Computed values

crystal, space group, system, method, remark, result
SrTeS2, C2/c, -, r2SCAN+rVV10, elastically unstable, ρ_calc 4.13 g cm⁻³
Pt8NiPd, P4/m, -1.6% biaxial strain in the (001) plane, EAM (force field), -, softest optical mode frequency at q = 0 (negative if unstable) 83.94 cm⁻¹
trigonal Cl6 Cs1 Ir1 Na1, "P312, #149", -, r2SCAN+rVV10, -, hole effective mass mh* in the (001) plane 7.3 m₀; hole effective mass along [001] 34 m₀
trigonal F2 O6 P2 Ti1, "P-3m1, #164", -, r2SCAN+rVV10, -, layer strain upon isolation from the bulk -0.2 %; bulk layer spacing d 5.78 Å; shortest interatomic distance between layers 3.04 Å
rhombohedral H6 Li4 Os1, "R-3c, #167", -, r2SCAN meta-GGA, -, minimum Os–H interatomic distance 1.72 Å; minimum Li–H interatomic distance 2.07 Å
Sc4FeCo3, I4/mmm, -, r2SCAN meta-GGA, -, slope of ln(magnetic moment) vs. ln(volume) 1.60; K 94.5 GPa
rhombohedral Ge2 Mn1 Se4, "R-3m, #166", pressure: 2 GPa, HSE06 hybrid DFT, -, average DOS within approximately ±0.2 eV of the Fermi level 0.273 states/eV per atom; DOS spin polarization near EF 33.58 %; largest atomic spin magnetic moment 4.213 μB
tetragonal B1 Fe5 Ge2, "I4/mcm, #140", -, GGA-PBEsol, -, average DOS within approximately ±0.4 eV of the Fermi level 0.915 states/eV per atom; DOS spin polarization near EF -53.71 %; isotropic shear modulus μ (Hill approximation) 83.18 GPa; E_VRH 216.3 GPa; second-order elastic constant C11 331.9 GPa; second-order elastic constant C12 156.8 GPa
V3Ru2Rh, P4/mmm, -, r2SCAN + SOC, -, spin part of the magnetisation 0.50 T
orthorhombic Ho2 S4 Zn1, "Pnma, #62", -, r2SCAN meta-GGA, -, "highest phonon frequency ω_max 371 cm⁻¹; mean vibrational frequency 187 cm⁻¹; Debye characteristic temperature from the first moment of the phonon spectrum 359 K; maximum phonon gap 12 cm⁻¹; energy of zero-point lattice vibrations 34.8 meV atom⁻¹; constant-volume specific heat (Cv, 298 K) 0.307 J g⁻¹ K⁻¹"
WRu2Cu, Pmmm, -, r2SCAN meta-GGA, -, volume per atom 13.7 Å³/atom
theta-Al2O3, C2/m, Si on Al's site next to interstitial H, PBE0, -, binding energy for (Si(Al)-H(i)) (q = +2) from Si(Al) (q = +1) + H(i) (q = +1) (energy cost of separating the pair) -0.44 eV; binding energy for (Si(Al)-H(i)) (q = 0) from Si(Al) (q = +1) + H(i) (q = -1) (energy cost of separating the pair) 1.04 eV